Simulation summary

FeGa2Sc6 in P-62m, No. 189 was studied in DFT (r2SCAN), where its avg. Bader charge (Sc) equals 1.30 e, its avg. Bader charge (Fe) equals -3.17 e and its avg. Bader charge (Ga) equals -2.30 e.
Within DFT (r2SCAN), BaNi2P2Y in P-3m1, No. 164 is found to have an absorptive part of the interband relative permittivity at 3 eV of 5.2 and an absorptive part of the interband relative permittivity at 5 eV of 6.6.
Ca3Ge3Ir2 in Cmcm, No. 63 was studied in DFT (r2SCAN), where its N_3d(E_F) of Ca in states/(eV·Ca atom) equals 0.31, its N_5d(E_F) of Ir in states/(eV·Ir atom) equals 0.59, its N_4s(E_F) of Ge in states/(eV·Ge atom) equals 0.031 and its N_4p(E_F) of Ge in states/(eV·Ge atom) equals 0.52.
erbium(III) selenite (Er2(SeO3)3) in P-1, No. 2 (at 600 K) was studied in DFT (r2SCAN), where its third-order force as a percentage of the second-order force for classical thermal displacements equals 22, its percent of heat-carrying phonon scattering due to four-phonon processes equals 32 and its coherences' conductivity κ_C as a percentage of total lattice thermal conductivity equals 40.
HfNbSi in Ima2, No. 46 was studied in DFT (r2SCAN), where its formation energy per atom equals -0.72 eV/atom.
Within DFT (r2SCAN), Co4GaMn3 in I4/mmm, No. 139 is found to have a single-crystal elastic constant C11 of 378 GPa, a single-crystal elastic constant C12 of 74.1 GPa, a single-crystal elastic constant C13 of 148 GPa, a single-crystal elastic constant C33 of 285 GPa, a single-crystal elastic constant C44 of 158 GPa and a single-crystal elastic constant C66 of 76.2 GPa.
CuLiO8Pu2 in Cmmm, No. 65 was studied in r2SCAN+U, where its V/N equals 11.9 Å³/atom.
BCrMo in Pmma, No. 51 was studied in DFT (r2SCAN), where its formation energy per atom equals -0.30 eV/atom.
Within hybrid DFT (HSE06), Pd4Ni in I4/mmm (-2% uniaxial strain along [110]) is found to have a calculated E_g of 0.00 eV.
AsMn2O7P in Cm, No. 8 was studied in r2SCAN+U, where its Néel temperature equals 13 K, its MFA critical temperature T_c equals 17 K, its Weiss temperature θ_W equals -13 K, its magnon energy bandwidth equals 2.1 meV, its maximum magnon velocity v_max equals 1.0 km s⁻¹ and its lowest magnon propagation speed equals 0.35 km s⁻¹.
Within r2SCAN+rVV10, BeCd3Te4 in P-43m, No. 215 is found to have a mean on-site interatomic force constant (IFC) for Cd of 80 N/m, a mean on-site interatomic force constant (IFC) for Be of 79 N/m and a mean on-site interatomic force constant (IFC) for Te of 112 N/m.
Within DFT-PBEsol, a (1 1 1) slab of Al16Pd7Zr6 in Fm-3m, No. 225 is found to have a surface energy of 1.75 J/m^2.